Simulation summary

C11H11NO6 (P-1) was studied in r2SCAN+rVV10, where its occupation n_2p per N atom equals 2.0 and its centre of gravity of the occupied N 2p states with respect to the top of the valence band equals -7.36 eV.
Within r²SCAN, Zn2Ga3 (C2/m) is found to have an occupation n_3d per Zn atom of 10, a centre of gravity of the occupied Zn 3d states with respect to the Fermi energy of -7.90 eV, an occupation n_4s per Ga atom of 1.3, a centre of gravity of the occupied Ga 4s states with respect to the Fermi energy of -5.86 eV, an occupation n_4p per Ga atom of 2.3 and a centre of gravity of the occupied Ga 4p states with respect to the Fermi energy of -4.45 eV.
Ba3AmTa2O9 (P-3m1) was studied in r²SCAN, where its occupation n_5d per Ta atom equals 2.4, its centre of gravity of the occupied Ta 5d states with respect to the Fermi energy equals -6.80 eV, its occupation n_2p per O atom equals 5.0 and its centre of gravity of the occupied O 2p states with respect to the Fermi energy equals -5.51 eV.
Within r2SCAN+rVV10, TiNbTe4 (P2/m) is found to have an occupation n_5p per Te atom of 4.3 and a centre of gravity of the occupied Te 5p states with respect to the Fermi energy of -3.06 eV.
ordered Mg0.2Zn0.8Au (P4/mmm) was studied in r²SCAN, where its occupation n_5d per Au atom equals 9.8, its centre of gravity of the occupied Au 5d states with respect to the Fermi energy equals -5.13 eV, its occupation n_3d per Zn atom equals 10 and its centre of gravity of the occupied Zn 3d states with respect to the Fermi energy equals -7.92 eV.
Nb2NiGe (P21/m) was studied in r²SCAN, where its occupation n_4d per Nb atom equals 4.3, its centre of gravity of the occupied Nb 4d states with respect to the Fermi energy equals -2.26 eV, its occupation n_3d per Ni atom equals 8.7, its centre of gravity of the occupied Ni 3d states with respect to the Fermi energy equals -2.49 eV, its occupation n_4s per Ge atom equals 1.3 and its centre of gravity of the occupied Ge 4s states with respect to the Fermi energy equals -9.56 eV.
Within r²SCAN, V5Ru6Ga (Cmmm) is found to have an occupation n_3d per V atom of 3.7, a centre of gravity of the occupied V 3d states with respect to the Fermi energy of -2.78 eV, an occupation n_4d per Ru atom of 7.3, a centre of gravity of the occupied Ru 4d states with respect to the Fermi energy of -3.44 eV, an occupation n_4s per Ga atom of 1.1 and a centre of gravity of the occupied Ga 4s states with respect to the Fermi energy of -8.04 eV.
Within r²SCAN, Ba4Mg6F19 (I23) is found to have an occupation n_5p per Ba atom of 6.0, a centre of gravity of the occupied Ba 5p states with respect to the Fermi energy of -16.59 eV, an occupation n_2p per F atom of 5.8 and a centre of gravity of the occupied F 2p states with respect to the Fermi energy of -9.48 eV.
Within r²SCAN, CaAg4In2Ga (R-3m) is found to have an occupation n_4d per Ag atom of 9.8, a centre of gravity of the occupied Ag 4d states with respect to the Fermi energy of -5.28 eV, an occupation n_5s per In atom of 1.5, a centre of gravity of the occupied In 5s states with respect to the Fermi energy of -5.59 eV, an occupation n_5p per In atom of 2.6 and a centre of gravity of the occupied In 5p states with respect to the Fermi energy of -2.71 eV.
Within r²SCAN, CrFeNi2 (I-4m2) is found to have an occupation n_3d per Cr atom of 5.1, a centre of gravity of the occupied Cr 3d states with respect to the Fermi energy of -2.49 eV, an occupation n_3d per Fe atom of 6.6, a centre of gravity of the occupied Fe 3d states with respect to the Fermi energy of -3.45 eV, an occupation n_3d per Ni atom of 8.8 and a centre of gravity of the occupied Ni 3d states with respect to the Fermi energy of -2.14 eV.
ZnFeP2O7 (P-1) was studied in r2SCAN+U, where its occupation n_3d per Zn atom equals 10, its centre of gravity of the occupied Zn 3d states with respect to the top of the valence band equals -5.30 eV, its occupation n_3d per Fe atom equals 6.2, its centre of gravity of the occupied Fe 3d states with respect to the top of the valence band equals -3.14 eV, its occupation n_3p per P atom equals 0.9 and its centre of gravity of the occupied P 3p states with respect to the top of the valence band equals -6.71 eV.
Within r²SCAN, La8Ag2Sn (C2/m) is found to have an occupation n_5s per Sn atom of 1.4, a centre of gravity of the occupied Sn 5s states with respect to the Fermi energy of -7.11 eV, an occupation n_5p per Sn atom of 2.8 and a centre of gravity of the occupied Sn 5p states with respect to the Fermi energy of -1.91 eV.
Within r²SCAN, La4ZrSn3 (I4/mcm) is found to have an occupation n_5d per La atom of 2.2, a centre of gravity of the occupied La 5d states with respect to the Fermi energy of -1.68 eV, an occupation n_4f per La atom of 0.1, a centre of gravity of the occupied La 4f states with respect to the Fermi energy of -1.27 eV, an occupation n_4d per Zr atom of 2.9 and a centre of gravity of the occupied Zr 4d states with respect to the Fermi energy of -1.48 eV.
Within r2SCAN+rVV10, C4H8AgNO2S (P212121) is found to have an occupation n_4d per Ag atom of 9.8, a centre of gravity of the occupied Ag 4d states with respect to the top of the valence band of -2.33 eV, an occupation n_2p per C atom of 2.6, a centre of gravity of the occupied C 2p states with respect to the top of the valence band of -6.11 eV, an occupation n_2p per O atom of 4.7 and a centre of gravity of the occupied O 2p states with respect to the top of the valence band of -4.05 eV.
Mg6In5Sn (Immm) was studied in r²SCAN, where its occupation n_5p per Sn atom equals 3.3 and its centre of gravity of the occupied Sn 5p states with respect to the Fermi energy equals -3.05 eV.
Within r²SCAN, MgCoAl4 (Pmma) is found to have an occupation n_3d per Co atom of 8.2, a centre of gravity of the occupied Co 3d states with respect to the Fermi energy of -1.88 eV, an occupation n_3p per Al atom of 2.4 and a centre of gravity of the occupied Al 3p states with respect to the Fermi energy of -3.70 eV.
Y8Si11 (Imm2) was studied in r²SCAN, where its occupation n_4d per Y atom equals 2.3, its centre of gravity of the occupied Y 4d states with respect to the Fermi energy equals -2.41 eV, its occupation n_3p per Si atom equals 2.9 and its centre of gravity of the occupied Si 3p states with respect to the Fermi energy equals -3.57 eV.
Pb2Cu3O2(NO3)2(SeO3)2 (Cmc21) was studied in r2SCAN+U+rVV10, where its occupation n_2p per N atom equals 1.8, its centre of gravity of the occupied N 2p states with respect to the top of the valence band equals -8.31 eV, its occupation n_4p per Se atom equals 2.1, its centre of gravity of the occupied Se 4p states with respect to the top of the valence band equals -5.30 eV, its occupation n_2p per O atom equals 4.8 and its centre of gravity of the occupied O 2p states with respect to the top of the valence band equals -3.43 eV.
KLiTiTe3 (P21/m) was studied in r2SCAN+rVV10, where its occupation n_3p per K atom equals 6.0, its centre of gravity of the occupied K 3p states with respect to the top of the valence band equals -14.45 eV, its occupation n_3d per Ti atom equals 2.7, its centre of gravity of the occupied Ti 3d states with respect to the top of the valence band equals -2.39 eV, its occupation n_5s per Te atom equals 1.8 and its centre of gravity of the occupied Te 5s states with respect to the top of the valence band equals -10.85 eV.
C22H15ClN2 (P-1) was studied in r2SCAN+rVV10, where its occupation n_2p per C atom equals 2.8, its centre of gravity of the occupied C 2p states with respect to the top of the valence band equals -5.34 eV, its occupation n_1s per H atom equals 0.7, its centre of gravity of the occupied H 1s states with respect to the top of the valence band equals -6.30 eV, its occupation n_2p per N atom equals 3.1 and its centre of gravity of the occupied N 2p states with respect to the top of the valence band equals -4.85 eV.
Li2Mn3GaO8 (C2/m) was studied in r2SCAN+U, where its occupation n_3d per Mn atom equals 4.8, its centre of gravity of the occupied Mn 3d states with respect to the top of the valence band equals -4.81 eV, its occupation n_4s per Ga atom equals 0.5, its centre of gravity of the occupied Ga 4s states with respect to the top of the valence band equals -6.93 eV, its occupation n_4p per Ga atom equals 0.7 and its centre of gravity of the occupied Ga 4p states with respect to the top of the valence band equals -5.39 eV.
Within r2SCAN+rVV10, BiHg2I2 (P-1) is found to have an occupation n_6s per Bi atom of 1.9, a centre of gravity of the occupied Bi 6s states with respect to the top of the valence band of -10.07 eV, an occupation n_6p per Bi atom of 3.2, a centre of gravity of the occupied Bi 6p states with respect to the top of the valence band of -1.78 eV, an occupation n_5d per Hg atom of 9.9 and a centre of gravity of the occupied Hg 5d states with respect to the top of the valence band of -6.13 eV.
Within r²SCAN, La2CuGeN (P21/m) is found to have an occupation n_5d per La atom of 1.8, a centre of gravity of the occupied La 5d states with respect to the Fermi energy of -2.46 eV, an occupation n_4f per La atom of 0.2, a centre of gravity of the occupied La 4f states with respect to the Fermi energy of -2.04 eV, an occupation n_3d per Cu atom of 9.6 and a centre of gravity of the occupied Cu 3d states with respect to the Fermi energy of -3.41 eV.
Sr3Ca4Au4 (Immm) was studied in r²SCAN, where its occupation n_5d per Au atom equals 9.9 and its centre of gravity of the occupied Au 5d states with respect to the Fermi energy equals -4.76 eV.